First-principles data

Within r²SCAN+SOC, V10NbW in P2/m (remark: doubtful: it includes the strain energy of another functional's geometry) is found to have an energy per atom referenced to the C2/m atomic arrangement of -1.850 meV atom⁻¹.